DFT results

When NbP (niobium phosphide) (I4₁md) is calculated with rSCAN, the cell volume (8 atoms) is 128.4 Å³. When ZnSnBr₆ (R-3) is calculated with PET-MAD-S 1.6+D3(BJ) (machine-learned potential), the cell volume (hexagonal axes) is 650.8 Å³ and the number of atoms in the cell is 24. We ran r2SCAN+SOC on NbTiSi (I4/mmm) and found that its cell volume is 189.0 Å³ and its number of atoms in the cell is 12. We ran DFT (r2SCAN) on Heusler Ni2HfAl (Fm-3m) and found that its cell volume is 220.6 Å³, its number of formula units Z is 4 and its volume per atom is 13.79 Å³. When Sr2MgIn3 (Cm) is calculated with DFT-PBEsol, the cell volume (Z = 2) is 348.9 Å³. We ran DFT-PBEsol on RuNi6Cu (P4/mmm) and found that its cell volume (Z = 1) is 86.74 Å³. We ran DFT (r2SCAN) on CrNp2VO6 (P21/c) and found that its cell volume (20 atoms) is 233.4 Å³. We ran DFT (r2SCAN) on Sc₃Ag₂Zn₉ (Immm) and found that its cell volume is 463.4 Å³ and its number of atoms in the cell is 28. We ran DFT (r2SCAN) on Co₃C₂ (P-3m1) and found that its cell volume is 58.25 Å³ and its number of formula units Z is 1. When PdNb₄S₈ (P6₃/mmc) is calculated with DFT (r2SCAN), the cell volume (26 atoms) is 480.5 Å³. We ran SevenNet-l3i5 (machine-learned potential) on La₂Mn₃ZnGe₄ (P-4m2) and found that its cell volume (Z = 1) is 189.3 Å³ and its volume per atom is 18.93 Å³. When Sn₃SiGe₄ (P3m1) is calculated with DFT-PBE, the cell volume is 222.4 Å³ and the number of formula units Z is 1. When Pd₅NiGeSi₂ (Amm2) is calculated with DFT-PBE, the cell volume (Z = 2) is 258.0 Å³. When SrIn₅Pd₂ (Immm) is calculated with r2SCAN+D3(BJ), the cell volume is 370.4 Å³ and the number of atoms in the cell is 16. We ran DFT (LDA) on InGa2AlO6 (R-3) and found that its cell volume (hexagonal axes) is 308.6 Å³ and its number of formula units Z is 3. We ran SevenNet-l3i5+D3(BJ) (machine-learned potential) on wurtzite AlP (P63mc) and found that its cell volume (Z = 2) is 81.07 Å³. We ran DFT (r2SCAN) on Sr3NdF9 (P4mm) and found that its cell volume (13 atoms) is 193.0 Å³. We ran DFT-PBE on SbSeI (antimony selenoiodide) (Pnma) and found that its cell volume (Z = 4) is 435.1 Å³. When Cd₂Hg₂SeTe₃ (P3m1) is calculated with vdW-DF3-opt2, the cell volume is 272.9 Å³ and the number of formula units Z is 1. We ran DFT-PBEsol on AuAlAsBr (Cc) and found that its cell volume is 445.2 Å³ and its number of formula units Z is 4. When 1T-zirconium ditelluride (P-3m1) is calculated with r2SCAN+D4, the cell volume is 94.59 Å³ and the number of formula units Z is 1. We ran DFT (r2SCAN) on ThV₂Si₂ (I4/mmm) and found that its cell volume (Z = 2) is 178.7 Å³. We ran Stillinger-Weber (force field) on ZnHg₃S₂Se₂ (C2) and found that its cell volume is 403.3 Å³, its number of formula units Z is 2 and its volume per atom is 25.21 Å³. When PbZnSe₂ (P-6m2) is calculated with rev-vdW-DF2, the cell volume is 248.9 Å³, the number of formula units Z is 2 and the volume per atom is 31.12 Å³.